Simulation summary

* Al<sub>3</sub>BaMg [I-4m2, no. 119]: r²SCAN (remark: metallic, and in good metals electrons carry most of the heat) electronic thermal conductivity κ<sub>e</sub> at 300 K estimated using the Wiedemann-Franz law 32 W/mK, bulk modulus divided by modulus of rigidity 1.29, longitudinal wave speed c<sub>L</sub> 5.51 km/s, v<sub>t</sub> 3.40 km/s, average sound velocity 3.75 km/s, T<sub>D</sub> 381 K, amorphous limit of the lattice thermal conductivity 0.80 W/mK
* BiBr<sub>6</sub>CsIn<sub>2</sub> [R3, no. 146]: HSE06 lowest optical-branch frequency at the BZ center (negative for an imaginary mode) 25.17 cm-1
* InSe<sub>3</sub>Te [P2<sub>1</sub>/m, no. 11], conduction-band electrons: HSE06 + SOC S (300 K, doping 1e+18 cm⁻³) 1 uV/K, S (300 K, doping 1e+19 cm⁻³) 1 uV/K, S (300 K, doping 1e+20 cm⁻³) 0 uV/K, S (300 K, doping 1e+21 cm⁻³) -1 uV/K
* Ag<sub>2</sub>CaY<sub>2</sub> [P4/mbm, no. 127]: r²SCAN R(450 nm) 45 %, R(550 nm) 60 %, R(633 nm) 65 %, R(650 nm) 65 %
* potassium amidosulfate [Pbcm, no. 57]: r²SCAN lattice vibrational free energy at 50 K 146 meV per atom, lattice vibrational free energy at 100 K 144 meV per atom, lattice vibrational free energy at 200 K 134 meV per atom, lattice vibrational free energy at 298 K 118 meV per atom, lattice vibrational free energy at 600 K 42 meV per atom, lattice vibrational free energy at 1000 K -103 meV per atom
* GeSbSe [Pnna, no. 52], carriers: electrons: HSE06 effective mass m* of electrons along the axis of smallest mass from the HSE06 hybrid functional 0.32 m0, m<sub>e</sub>* (HSE06, heaviest direction) 0.38 m0, assured DOS mass m<sub>d</sub>* for electrons from HSE06 0.81 m0, HSE06 Fermi surface complexity factor for electrons 3.4, assured electron complexity factor (HSE06) 3.4, HSE06 minimum direct CB1–CB2 splitting near the CBM 0.06 eV
* Ag<sub>2</sub>MgS<sub>4</sub>Sn [P-42m, no. 111]: r²SCAN (remark: signs depend on the cell's orientation) ionic Pockels tensor component r<sub>41</sub>^ion 1.87 pm/V, ionic Pockels tensor component r<sub>63</sub>^ion 0.68 pm/V
* Li8N2Te [I41md], N on Te's site, in the growth that favours it most: r²SCAN with HSE06 band edges ΔH<sub>f</sub> (E<sub>F</sub> = E<sub>VBM</sub> + E<sub>g</sub>/2) 1.80 eV
* H<sub>3</sub>LaO<sub>12</sub>S<sub>3</sub> [P6<sub>3</sub>, no. 173]: r²SCAN magnitude of the H quadrupole coupling constant 0.244 MHz, maximum hydrogen nuclear quadrupole resonance (NQR) frequency 0.191 MHz, S-site V<sub>zz</sub> 4.69 ×10²¹ V/m², asymmetry parameter of the electric field gradient at S 0.16, magnitude of the S quadrupole coupling constant 7.87 MHz, maximum sulfur nuclear quadrupole resonance (NQR) frequency 3.95 MHz
* ScYZn<sub>6</sub> [P4/mmm, no. 123]: WC DOS near E<sub>F</sub> (about ±0.2 eV) 0.746 states/eV per atom
* Sr2MgO2Cl2 [I4/mmm]: r²SCAN Sr-site V<sub>zz</sub> 0.93 ×10²¹ V/m², asymmetry parameter of the electric field gradient at Sr 0.00, magnitude of the Sr quadrupole coupling constant 6.83 MHz, maximum strontium nuclear quadrupole resonance (NQR) frequency 1.14 MHz, Mg-site V<sub>zz</sub> 4.82 ×10²¹ V/m², asymmetry parameter of the electric field gradient at Mg 0.00
* Fddd RuAl2(001) on R-3c Al2O3(0001): r²SCAN+rVV10 with HSE06 band edges barrier height for holes going from the film to the substrate 4.52 eV, barrier height for electrons going from the substrate to the film -3.08 eV
* monoclinic sodium hexafluorovanadate(III): HSE06 calculated E<sub>g</sub> (direct) 3.72 eV
* Ag3SbSe2S2 [C2], Se on S's site, in the growth that favours it most: r²SCAN+rVV10 with HSE06 band edges charge-state +2 formation energy (E<sub>F</sub> at the VB maximum) 0.69 eV, charge-state 0 formation energy (E<sub>F</sub> at the VB maximum) -0.01 eV
* Ni4Pt3Zn [C2]: r²SCAN 3d orbital population per Ni atom (occupied states) 8.8, nickel 3d band centre (filled states only, Fermi level at zero) -2.01 eV, 5d orbital population per Pt atom (occupied states) 9.1, platinum 5d band centre (filled states only, Fermi level at zero) -3.73 eV, 3d orbital population per Zn atom (occupied states) 10, zinc 3d band centre (filled states only, Fermi level at zero) -7.39 eV
* Ru<sub>2</sub>W [P6<sub>3</sub>/mmc, no. 194]: HSE06 DOS near E<sub>F</sub> (about ±0.2 eV) 0.725 states/eV per atom